Simulation summary

With r2SCAN+rVV10 with HSE06 band edges, we obtain for the ZnSb (010) (Pbca)/ZnGa₂O₄ (110) (Fd3̄m) interface a valence band offset ΔEv (positive if lower in the substrate) of 4.02 eV.
Calculations on MnRhPdSn [I-4m2] with DFT (r2SCAN) yield a magnitude of the spin contribution to the manganese magnetic moment in the presence of SOC of 4.11 Bohr magnetons.
With DFT (r2SCAN), we obtain for Ba6Pd2Zn [P-31m] an electric field gradient Vzz at Ba of 6.19 ×10²¹ V/m², a quadrupole asymmetry parameter for barium of 0.92, an absolute value of eQV_zz/h at the barium nucleus of 35.3 MHz and a maximum barium nuclear quadrupole resonance (NQR) frequency of 20.0 MHz.
With DFT (r2SCAN), we obtain for TbPdZn [#189] a reflectance trough wavelength of 390 nm and a reflectance at the dip of 43 %.
Calculations on Ti8C3Sb2N3 [P-3m1] with DFT (r2SCAN) yield a width of the hyperbolic frequency range of 0.00 eV and a ⟨ε2^inter⟩ (800–2500 nm) of 48.
Calculations on CaZrCo₂ [#123] with DFT (r2SCAN) yield a cell parameter a of 3.255 Å, a c of 6.813 Å, a density ρ of 5.734 g/cm³ and an average distance from each atom to its closest neighbor of 2.784 Å.
Calculations on BaIrRhP₂ [#119] with PET-OMat-S (machine-learned potential) yield a lowest q = 0 optical phonon frequency ν_opt (minus sign if imaginary) of 72.11 cm⁻¹.
Calculations on La₆Ag₅Al(100) [#65] (7.9 Å film) with DFT-PBEsol yield a work function of 3.10 eV.
Calculations on Mn₃Ti₃S₈ [#166] with DFT (r2SCAN) yield a mean atomic volume of 19.3 Å³/atom.
With DFT (r2SCAN), we obtain for SrAu₄Ge₃ [#123] a width of the hyperbolic frequency range of 0.00 eV and a ⟨ε2^inter⟩ (800–2500 nm) of 28.
With r2SCAN-L, we obtain for LaZrPd₆ [#123] (+0.75% uniaxial strain along [100]) a D(E) averaged from about 0.2 eV below to about 0.2 eV above EF of 0.193 states/eV per atom, a strain-induced change in total energy of 0.423 meV/atom and a uniaxial stress (tension positive) of 1.103 GPa.
With OFR2, we obtain for Ba₂Pd₃ [#166] (on the lattice of Ba2Au3) a calculated E_gap of 0.00 eV.
With HSE06+D3(BJ), we obtain for Ge₂SSe₃ [#6] (on the lattice of Hf2SSe3) a calculated minimum direct band gap of 1.001 eV.
Calculations on MgZn₃Te₄ [#160] with hybrid DFT (HSE06) yield a density ρ of 5.031 g/cm³, an average distance from each atom to its closest neighbor of 2.675 Å, a cell parameter a of 4.394 Å, a c of 43.29 Å and an avg. NN distance at the Mg site (4 neighbors) of 2.758 Å.
Calculations on Cs2SbBr6Cl [Fm-3m] with hybrid DFT (HSE06) yield a calculated E_gap of 0.85 eV.
Calculations on n-type carriers in Zr₂TiNi₄Sb₄ [#121] with r2SCAN + SOC (remark: The undoped crystal's own electrons and holes change the coefficient by 10 μV/K or more up to 10¹⁸ per cm³ at 600 K and up to 10¹⁹ at 900 K, and the second set's often at heavier doping and lower temperature too. Those values hang on the gap, and on giving electrons and holes the same relaxation time. HSE06 gives these bands a gap of 0.69 eV) yield a Seebeck coefficient α for a doping density of 1e+18/cm³ at 300 K of -570 μV K⁻¹, a Seebeck coefficient α for a doping density of 1e+19/cm³ at 300 K of -374 μV K⁻¹, a Seebeck coefficient α for a doping density of 1e+20/cm³ at 300 K of -192 μV K⁻¹ and a Seebeck coefficient α for a doping density of 1e+21/cm³ at 300 K of -70 μV K⁻¹.
Calculations on electrons in weberite-type La3TaO7 [Cmcm] with HSE06 + SOC yield a Seebeck coefficient α for a doping density of 1e+18/cm³ at 900 K of -758 μV K⁻¹, a Seebeck coefficient α for a doping density of 1e+19/cm³ at 900 K of -560 μV K⁻¹, a Seebeck coefficient α for a doping density of 1e+20/cm³ at 900 K of -361 μV K⁻¹ and a Seebeck coefficient α for a doping density of 1e+21/cm³ at 900 K of -158 μV K⁻¹.
With r2SCAN with HSE06 band edges, we obtain for a missing Ti atom (V_{Ti}) in Bi₆Ti₃TeO₁₈ [#1] (site 1a at 0.36 0.04 0.78) a trap level Et − Ev (2-/4-) of 1.49 eV and a trap depth Ec − Et (2-/4-) of 2.25 eV.
With full matrix elements in PBEsol, on HSE06's bands, we obtain for rocksalt magnesium monosulfide [#225] (carriers: holes) a mobility of holes computed using the full matrix elements of 18 cm²/(V s).
Calculations on BiNiRhO₆ [#102] with r2SCAN+U and PBEsol+U (remark: signs depend on the cell's orientation) yield a piezoelectric constant d15 of -8.4 pC/N, a piezoelectric constant d31 of -1.7 pC/N and a piezoelectric constant d33 of 2.5 pC/N.
Calculations on the (100) surface of In3Ga2P5 [Imm2] (8.0 Å film) with TASK yield a calculated minimum direct band gap of 2.038 eV.
With DFT (r2SCAN), we obtain for MnPd₅S [#123] an average QTAIM atomic volume of Mn of 11.0 Å^3, an average QTAIM atomic volume of Pd of 16.3 Å^3 and an average QTAIM atomic volume of S of 13.8 Å^3.
With hybrid DFT (HSE06), we obtain for Ac2CoMnO6 [Fm-3m] a largest magnitude of the magnetisation integrated over one Mn-centred atomic sphere of 2.76 Bohr magnetons and a largest magnitude of the magnetisation integrated over one Co-centred atomic sphere of 2.53 Bohr magnetons.
Calculations on RbSrTaS₄ [#11] with r2SCAN+rVV10 yield an effective electron mass in the b direction of 0.70 mₑ, an electron effective mass along a direction 13° from [001] of 1.6 mₑ and an effective mass of conduction electrons along a direction inclined 13° to the reciprocal lattice vector a* of 4.2 mₑ.